Calculated properties

HfZr4Sb4 (P-6c2) by r2SCAN+rVV10 => unit-cell volume (18 atoms) 394.0 Å³
trigonal Nb$_6$CN$_2$ (P-31m) by LDA => volume of the conventional unit cell (Z = 1) 120.5 Å³, volume per atom 13.38 Å³
Mg5Zn3O8 (R3m) by MACE-MPA-0+D3(BJ) (machine-learned potential) => unit cell volume (hexagonal axes) 459.5 Å³, number of atoms in the cell 48, volume per atom 9.574 Å³
CoIn4 (Im-3m) by r2SCAN+rVV10 => cell volume V (Z = 2) 225.6 Å³
cubic V$_6$SnGe (Pm-3) by SevenNet-0 (machine-learned potential) => unit cell volume (8 atoms) 115.4 Å³
L12 Fe$_3$Ge by r2SCAN => unit cell volume (4 atoms) 49.08 Å³
monoclinic InScAlN$_3$ (P2$_1$) by PBEsol => conventional cell volume (Z = 2) 157.8 Å³
TiTaRu3Al3 (Pmm2) by OFR2 => unit cell volume 117.1 Å³, number of atoms in the cell 8